Simulation summary

La₂Sr₃Sb₄ [P2₁/c] / r2SCAN meta-GGA / magnetic moment per formula unit: 0.00 μB
Sn₂HgBiF₄ [P1̄] / r2SCAN meta-GGA / magnetic moment: 0.00 μB per formula unit
Mn₄ZrSn₅O₁₅ [Cmm2] / r2SCAN meta-GGA (remark: another spin order may be lower) / net moment m per formula unit: 16.0 μB
HfTi3Ir4GeSb3 [P-42m] / r2SCAN meta-GGA / magnetic moment: 0.00 μB/formula unit
RuLi₂Br₆ [R3̄] / PBEsol+SOC (remark: another spin order may be lower) / total magnetic moment: 1.96 μB per formula unit
Pd₈Fe₂Sb [C2/m] / HSE06 hybrid DFT / total magnetic moment: 8.46 μB/formula unit
CoNi4Al5 [P3m1] / r2SCAN meta-GGA (remark: another spin order may be lower) / magnetic moment per formula unit: 2.09 μB
Zr₂Y₃N₄ [P3̄m1] / r2SCAN meta-GGA / total magnetic moment: 0.00 μB per formula unit
MgPoO₃ [R3̄] / r2SCAN meta-GGA / total magnetic moment per formula unit: 0.00 μB
orthorhombic FeGdO₃ / r²SCAN+rVV10 (remark: in its own antiferromagnetic order) / total spin moment: 0.00 μB/formula unit
Ni₂La₂As [Cmcm] / r²SCAN+rVV10 / total magnetization: 0.00 μB per formula unit
CaIr2P2 [P3221] / r2SCAN meta-GGA / net moment m per formula unit: 0.00 μB
NiSc₃Y₃ [C2/m] / r2SCAN meta-GGA / total magnetic moment per formula unit: 0.00 μB
Sn₂Cd₂As₃P [C2] / r²SCAN+rVV10 / magnetic moment: 0.00 μB per formula unit
HfNi12Ga3 [P4/mmm] / r2SCAN meta-GGA / total magnetic moment: 2.52 μB per formula unit
MoWCsCl₇ [P2₁] / r²SCAN+U+rVV10 / total magnetization: 0.00 μB per formula unit
B2 RhFe / PW91 / net moment m per formula unit: 4.18 μB
GdPdBi [F-43m] / r²SCAN+rVV10 / total spin moment: 0.00 μB/formula unit
CrNi5 [Cmmm] / HSE06 hybrid DFT / net moment: 7.84 μB/formula unit
CuPtCo₂ [P3̄m1] / r2SCAN meta-GGA (remark: the magnetic order is undecided) / magnetic moment per formula unit: 0.00 μB
TaFePbSrO₆ [F4̄3m] / LDA+SOC (remark: not the ground state) / total spin moment: 4.45 μB per formula unit
Hg₂AgRb₃F₉ [P3̄m1] / r2SCAN meta-GGA / total spin moment: 0.00 μB per formula unit
anti-PbCl2-type Cs₂Se / r²SCAN+rVV10 / total magnetic moment: 0.00 μB per formula unit
Al₈W₃ [C2/m] / r2SCAN meta-GGA / magnetic moment: 0.00 μB/formula unit
Sn₂FeMn₃F₁₂ [C2] / DFT (PBEsol) (remark: another spin order may be lower) / total magnetic moment: 19.00 μB/formula unit
Sr₄LiB₃N₆ [Im3̄m] / DFT (PBE) / net moment per formula unit: 0.00 μB
Ir₄Mn₃ [I4/mmm] / r2SCAN meta-GGA (remark: other calculations of this phase find no net moment) / total spin moment: 7.57 μB per formula unit
LaCaLi₂F₈ [I4̄] / r2SCAN meta-GGA / magnetic moment: 1.00 μB/formula unit
GdOH [R3̄m] / PBEsol+SOC (remark: other calculations of this phase find no net moment) / net moment per formula unit: 6.95 μB
CuCo₂ [I4/mcm] / DFT-LDA (remark: another spin order may be lower) / net magnetic moment: 3.23 μB/formula unit
AuFeBa₂N [P4/mmm] / DFT (PBEsol) / total magnetic moment: 0.36 μB/formula unit
AlVCo₂ [Fm3̄m] / r2SCAN meta-GGA / magnetic moment: 2.0 μB per formula unit